{"formula": "NiPtO4", "sg": "P-3m1", "case": "1 + 1 superlattice", "xc": "hybrid DFT (HSE06)", "harmonic average of the effective mass of holes over crystal directions [m_0]": 1.883}
{"formula": "ScTlTe2O8", "sg": "P-3m1", "xc": "DFT (PBEsol)", "remark": "doubtful", "harmonic average of the effective mass of holes over crystal directions [m_0]": 2.098}
{"formula": "CsKSn2O3", "sg": "C2", "xc": "AK13", "harmonic average of the effective mass of holes over crystal directions [m_0]": 0.554}
{"formula": "ordered Cd0.8Hg0.2Se", "sg": "I-4m2", "xc": "r2SCAN+D3(BJ)", "harmonic average of the effective mass of holes over crystal directions [m_0]": 0.174}
{"formula": "YScIn2N4", "sg": "Cm", "xc": "mTASK", "harmonic average of the effective mass of holes over crystal directions [m_0]": 0.549}
{"formula": "B7NP6", "sg": "I-4m2", "xc": "DFT (LDA)", "harmonic average of the effective mass of holes over crystal directions [m_0]": 0.319}
{"formula": "SrSnF6", "sg": "R-3m", "xc": "TASK", "remark": "doubtful", "harmonic average of the effective mass of holes over crystal directions [m_0]": 2.832}
{"formula": "Rb2TeCl4Br2", "sg": "I4/mmm", "case": "-0.8% uniaxial strain along [110]", "xc": "DFT (r2SCAN)", "harmonic average of the effective mass of holes over crystal directions [m_0]": 1.335, "elastic strain energy [meV per atom]": 0.139, "σ (uniaxial, tension positive) [GPa]": -0.121}
{"formula": "SrAl2C2", "sg": "P-3m1", "xc": "AK13", "harmonic average of the effective mass of holes over crystal directions [m_0]": 0.516}
{"formula": "MgCdZn3Te5", "sg": "R3m", "xc": "DFT (r2SCAN)", "harmonic average of the effective mass of holes over crystal directions [m_0]": 0.306}
{"formula": "In3Ga2As4P", "sg": "R3m", "xc": "DFT (r2SCAN)", "remark": "doubtful: the gap is so narrow that the bands may be inverted", "harmonic average of the effective mass of holes over crystal directions [m_0]": 0.060}
{"formula": "Pb3CdS4", "sg": "R-3m", "xc": "DFT (LDA)", "harmonic average of the effective mass of holes over crystal directions [m_0]": 0.243}
{"formula": "InGaAlN3", "sg": "P3m1", "xc": "TASK", "remark": "doubtful", "harmonic average of the effective mass of holes over crystal directions [m_0]": 0.539}
{"formula": "GdYO4", "sg": "Cm", "xc": "DFT (PBEsol)", "harmonic average of the effective mass of holes over crystal directions [m_0]": 1.347, "largest single-site spin moment (m_max) [μB]": 6.774}
{"formula": "In4AlSb2P3", "sg": "Cm", "xc": "DFT (r2SCAN)", "harmonic average of the effective mass of holes over crystal directions [m_0]": 0.146, "highest phonon frequency at q = 0 for the cell used in the calculation [cm^-1]": 405.9, "formation energy referenced to the Imm2 phases of In4AlSb5 and In4AlP5 [meV per atom]": 35.47}
{"formula": "SnCl3Br", "sg": "Pmn21", "case": "P = 1 GPa", "xc": "TASK", "harmonic average of the effective mass of holes over crystal directions [m_0]": 2.156}
{"formula": "CsRbCa2Bi2", "sg": "P4mm", "xc": "DFT (r2SCAN)", "remark": "doubtful", "harmonic average of the effective mass of holes over crystal directions [m_0]": 2.404}
{"formula": "Bi2Si2O7", "sg": "C2/m", "case": "biaxially strained by -0.5% in the (001) plane", "xc": "mBJ", "harmonic average of the effective mass of holes over crystal directions [m_0]": 1.043}
{"formula": "Na2SrCdCl6", "sg": "Fm-3m", "xc": "optB88-vdW", "remark": "doubtful", "harmonic average of the effective mass of holes over crystal directions [m_0]": 1.964}
{"formula": "Sr2AuAsO6", "sg": "C2/m", "case": "+1.5% biaxial strain parallel to (010), zero out-of-plane strain", "xc": "mBJ", "harmonic average of the effective mass of holes over crystal directions [m_0]": 3.447}
{"formula": "AlGa3GeO8", "sg": "Cm", "xc": "DFT (PBEsol)", "harmonic average of the effective mass of holes over crystal directions [m_0]": 3.026, "GH [GPa]": 82.23, "Hill Young's modulus EH [GPa]": 211.6, "highest phonon frequency at q = 0 for the cell used in the calculation [cm^-1]": 800.3, "formation energy referenced to the C2/m phases of Ga4GeO8 and Al4GeO8 [meV per atom]": -4.054, "ν_VRH": 0.286}
{"formula": "PbAt2", "sg": "R-3m", "case": "two-dimensional structure, 2 monolayers", "xc": "TASK", "harmonic average of the effective mass of holes over crystal directions [m_0]": 1.420}
{"formula": "Cd2AlBiO6", "sg": "R3", "xc": "DFT (PBEsol)", "harmonic average of the effective mass of holes over crystal directions [m_0]": 1.900, "GH [GPa]": 70.57, "Hill Young's modulus EH [GPa]": 183.2, "elastic stiffness c11 [GPa]": 292.4, "elastic stiffness c12 [GPa]": 134.6}
{"formula": "HfGa2F8", "sg": "C2/m", "xc": "DFT (PBEsol)", "harmonic average of the effective mass of holes over crystal directions [m_0]": 1.551, "GH [GPa]": 20.98, "Hill Young's modulus EH [GPa]": 55.20, "ν_VRH": 0.316, "polycrystalline longitudinal elastic wave velocity vl [km/s]": 3.961}
{"formula": "CH8N4O4Te", "sg": "P-1", "case": "biaxially strained by -1% in the (100) plane", "xc": "r2SCAN+D3(BJ)", "harmonic average of the effective mass of holes over crystal directions [m_0]": 2.627, "elastic strain energy [meV per atom]": 0.090, "direction-averaged in-plane stress σip (positive for tension) [GPa]": -0.233}
{"formula": "SrCaNF", "sg": "R3m", "xc": "optB86b-vdW", "remark": "doubtful", "harmonic average of the effective mass of holes over crystal directions [m_0]": 3.015}
{"formula": "CaInAlCl5F", "sg": "P1", "xc": "DFT (PBEsol)", "harmonic average of the effective mass of holes over crystal directions [m_0]": 0.961, "GH [GPa]": 7.42, "Hill Young's modulus EH [GPa]": 19.35, "highest phonon frequency at q = 0 for the cell used in the calculation [cm^-1]": 552.8, "formation energy referenced to the P312 phases of CaInAlF6 and CaInAlCl6 [meV per atom]": -8.361, "ν_VRH": 0.304}
{"formula": "ferroelectric LiTaO3", "sg": "R3c", "case": "[0001]–[11-20] shear strain: +3.38%", "xc": "DFT (PBEsol)", "remark": "doubtful", "harmonic average of the effective mass of holes over crystal directions [m_0]": 1.923}
{"formula": "MgZrIrIn", "sg": "F-43m", "xc": "DFT (PBEsol)", "harmonic average of the effective mass of holes over crystal directions [m_0]": 0.562, "GH [GPa]": 52.61, "Hill Young's modulus EH [GPa]": 140.5, "elastic stiffness c11 [GPa]": 169.0, "elastic stiffness c12 [GPa]": 128.4}
{"formula": "LiAsN2", "sg": "I-42d", "xc": "hybrid DFT (HSE06)", "remark": "doubtful", "harmonic average of the effective mass of holes over crystal directions [m_0]": 1.498}
{"formula": "Cs2Na2Mg4As3P", "sg": "I4mm", "xc": "DFT (r2SCAN)", "harmonic average of the effective mass of holes over crystal directions [m_0]": 0.673, "highest phonon frequency at q = 0 for the cell used in the calculation [cm^-1]": 360.0, "formation energy referenced to the P4mm phases of CsNaMg2P2 and CsNaMg2As2 [meV per atom]": 5.746}
{"formula": "Cd2AsCl", "sg": "I-42d", "xc": "r2SCAN+D3(BJ)", "remark": "doubtful", "harmonic average of the effective mass of holes over crystal directions [m_0]": 2.333}